r2SCAN with HSE06 band edges predicts that N on Al's site in GaAlN2 in Pmc21 has a zero phonon line (hole capture at charge 0) of 2.31 eV, a relaxation energy (hole capture at charge 0) of 0.55 eV, a mean phonon energy (hole capture at charge 0) of 67 meV, a lower bound on the Huang Rhys factor (hole capture at charge 0) of 8.3, a classical barrier to nonradiative capture (hole capture at charge 0) of 1.40 eV and an emission peak if radiative (hole capture at charge 0) of 1.76 eV.